First-principles data

Formula, Symmetry, System, Method, Remark, Result
Am1 F6 Fr2 K1, Fm-3m, -, r2SCAN meta-GGA, -, saturation magnetisation μ_0M_s 0.31 T
O16 Sn7 W1, Immm, -, r²SCANh, -, mass density 7.37 g cm⁻³; energy relative to competing phases 40 meV per atom
CaHI(001) covered by KF(100), -, -, r²SCAN+rVV10 with HSE06 band edges, -, valence-band edge of KF above that of CaHI -1.29 eV; conduction-band edge of KF above that of CaHI 3.19 eV
Ge3 Ta2 Zr3, P63/mcm, "V_Ta (q = 0), 32-atom host supercell", r²SCAN+D3(BJ)-ATM+SOC, -, mean density of states in a window of roughly ±0.4 eV centred on EF 0.496 states/eV per atom
Ba1 O9 Sr2 Ti3, P-3m1, under biaxial strain of +1.6% in the (0001) plane, r2SCAN meta-GGA, -, hole effective mass mh* harmonically averaged over directions 1.249 mₑ; elastic strain energy 7.040 meV per atom; ⟨σ∥⟩ (tension positive) 5.976 GPa
MgZrF6, Fm-3m, "Lu substituting for Zr, 1 in 4", r²SCAN+rVV10, -, total magnetization of the cell 1 Bohr magnetons; largest single-site spin moment (m_max) 0.216 Bohr magnetons
amorphous Ge32Te68, -, -, r²SCAN+rVV10, a learned potential made the glass; this method failed its lab check; its conductivities tend to be low, vibrational thermal conductivity at 600 K in the Allen–Feldman model 0.139 W m⁻¹ K⁻¹
Mg5 Pd2, Ibam, -, r2SCAN meta-GGA, -, mean Bader atomic volume of magnesium 7.3 Å³; mean Bader atomic volume of palladium 46.6 Å³
Cu1 Te3 Y4, Cmmm, -, r²SCAN+rVV10, -, shear elastic modulus 29.9 GPa; modulus of elasticity 77.6 GPa; Poisson ratio 0.30; mass density 6.00 g cm⁻³; bulk modulus (K) 63.4 GPa; A^U 1.9
Ga2 Si1 Te1, I-42d, -, HSE06 hybrid DFT, -, calculated band gap Eg 1.42 eV
Fe2 Ni1 Pd9, P4/mmm, -, r2SCAN meta-GGA, -, mass density 10.9 g cm⁻³
I1 Li1 Ni2 O6, R3, -, PBEsol+DMFT, -, long-time d-shell moment in the paramagnet (maximum over sites) 1.891 Bohr magnetons; maximum equal-time d-shell moment 1.924 Bohr magnetons